First-principles data

ordered Mg0.125Zn0.875Se (space group F-43m, #216) was studied in ensemble Monte Carlo (on r2SCAN's valleys corrected by HSE06), where its fall of the electrons' velocity between the field of its maximum and twice that field equals 32 %, its maximum drift velocity of electrons equals 1.83 10⁷ cm/s, its field at which electrons reach 90% of their maximum velocity equals 27 kV/cm, its electron mobility along the field by Monte Carlo equals 750 cm²/(V s), its field at the electrons' peak velocity equals 35 kV/cm and its mean energy of electrons at 100 kV/cm equals 1.139 eV. Within r2SCAN+rVV10, InZnGeAs3 (space group Cm, #8) (at a temperature of 600 K) is found to have a frequency below which heat is carried (50%) of 41 cm-1 and a frequency below which heat is carried (90%) of 103 cm-1. Within r2SCAN, SnMgAsP (space group Cc, #9) is found to have an energy of formation of -0.41 eV per atom. RbCd13 (space group Fm-3c) was studied in r2SCAN, where its volume equals 23.9 Å³ per atom. A neutral Te vacancy in La2TeH4 (space group R-3m) (49-atom cell) was studied in r2SCAN, where its mean outward shift of the defect site's first shell of neighbours equals -0.027 Å and its largest shift of a host atom equals 0.096 Å. a-C-Si-H (19 at.% Si and 11 at.% H, balance C, density 2.460 g/cm³) was studied in r2SCAN+rVV10 (remark: a learned potential made the glass; this method failed its lab check; its conductivities tend to be low), where its Allen-Feldman thermal conductivity (600 K) equals 1.51 W/(m K). Within r2SCAN, Mn2PdAu (space group Pmmm) is found to have a theoretical band gap with spin-orbit coupling of 0.00 eV. ordered Hf0.5Zr0.5Rh3 (space group P4/mmm, #123) was studied in r2SCAN, where its states at the Fermi level per eV per atom of its element (Hf 5d) equals 0.52, its states at the Fermi level per eV per atom of its element (Zr 4d) equals 0.58 and its states at the Fermi level per eV per atom of its element (Rh 4d) equals 0.64. Ga2TaZr2 (space group P4/mbm, #127) was studied in r2SCAN, where its plasma frequency equals 2.92 eV, its rms Fermi velocity equals 3.02 ×10⁵ m/s, its resistivity times mean free path equals 18.6 ×10⁻¹⁶ Ω m², its lowest plasma frequency equals 2.87 eV, its highest plasma frequency equals 3.01 eV and its resistivity times mean free path along best axis equals 17.6 ×10⁻¹⁶ Ω m². Within r2SCAN+SOC, valence-band holes in ordered GeTe0.25Se0.75 (space group R3m, #160) (remark: The undoped crystal's own electrons and holes change the coefficient by 10 μV/K or more up to 10¹⁸ per cm³ at 300 K, up to 10¹⁹ at 600 K and up to 10²⁰ at 900 K, and the second set's often at heavier doping and lower temperature too. Those values hang on the gap, and on giving electrons and holes the same relaxation time. r2SCAN usually makes a gap too narrow. HSE06 gives these bands a gap of 0.21 eV) is found to have a Seebeck coefficient at 600 K (doping 1e+18 per cm³) of 4 μV/K, a Seebeck coefficient at 600 K (doping 1e+19 per cm³) of 139 μV/K, a Seebeck coefficient at 600 K (doping 1e+20 per cm³) of 191 μV/K and a Seebeck coefficient at 600 K (doping 1e+21 per cm³) of 70 μV/K. Within r2SCAN+rVV10, SeF (space group P1, #1) is found to have an energy above hull of 96 meV/atom, a cohesive energy of 2.84 eV/atom and a density of 4.38 g/cm³. IrAsS4 (space group C2/m, #12) was studied in r2SCAN+rVV10, where its rms displacement along one axis at 298 K (Ir) equals 0.065 Å, its rms displacement along one axis at 298 K (As) equals 0.079 Å and its rms displacement along one axis at 298 K (S) equals 0.079 Å.